First-principles data

Compound  Space group  Case  Theory  Remark  Result  experiment
tetragonal Ca₂Cu₃AgSn₄  P4̄m2, No. 115  -  DFT-r2SCAN  -  interband ε2 (3 eV) 13; interband ε2 (5 eV) 5.5  -
La4Co  I41/amd  -  DFT-r2SCAN  -  quadrupole coupling size (Co) 117 MHz; highest NQR line (Co) 25.2 MHz  -
monoclinic Cs₃DyY₂S₆  C2/m, No. 12  -  r2SCAN+rVV10  4f levels left out  energy above hull 3 meV/atom; density 4.51 g/cm³  -
trigonal In₂Al₆N₅As₃  P3m1, No. 156  -  DFT-r2SCAN  -  density 4.553 g/cm³; mean distance to the nearest neighbour 2.087 Å; lattice constant a 3.310 Å; lattice constant c 26.38 Å; mean distance from the N site to its 4 nearest neighbours 1.992 Å  -
trigonal CaPdF₆  P3̄1c, No. 163  -  DFT-r2SCAN  -  electrons per atom (filled shells, Pd 4d) 7.5; band centre from the valence band top (filled shells, Pd 4d) -3.31 eV; electrons per atom (filled shells, F 2p) 5.6; band centre from the valence band top (filled shells, F 2p) -2.55 eV  -
YScW2N6  C2/c  -  DFT-r2SCAN  -  shear modulus 52.9 GPa; Young's modulus 139 GPa; Poisson ratio 0.31; density 6.48 g/cm³; hydrostatic bulk modulus 118 GPa; universal anisotropy index 0.87  -
rhombohedral CdSnAsP  R3m, No. 160  -  HSE06 + spin-orbit coupling  -  undoped carriers of each sign (300 K) 4.9e+18 per cm³; undoped carriers of each sign (600 K) 1.6e+19 per cm³; undoped carriers of each sign (900 K) 3e+19 per cm³  -
Al₂O₃ in contact with Ge  -  -  r2SCAN with hybrid band edges, after melting in r2SCAN  this method failed its lab check  electron barrier 2.633 eV; hole barrier 3.999 eV  the interface of Ge with Al2O3: conduction band offset = 2.1 eV (Al2O3's edge is the higher, film, oxide grown by ALD, internal photoemission)
P4/mmm TiAlN2(001) [rock salt (100)] on P-4m2 AlInAs2(001) [zincblende (100)]  -  -  r2SCAN+rVV10  -  shortest distance across 2.62 Å; interface dipole -2.42 eV  -
NbCrN/InGaP₂(001) interface  -  -  DFT-r2SCAN  -  interface energy 0.29 J/m²  -
trigonal Rb₂GeF₆  -  evaluated at temperature T = 300 K  DFT-r2SCAN  -  frequency below which heat is carried in 100 nm grains (50%) 55 cm-1; frequency below which heat is carried in 100 nm grains (90%) 346 cm-1  -
monoclinic K₂MoO₄  C2/m, No. 12  -  r2SCAN's bands fitted to HSE06's (with spin-orbit coupling)  -  band gap of the bands used, in HSE06 with spin-orbit coupling 5.87 eV  -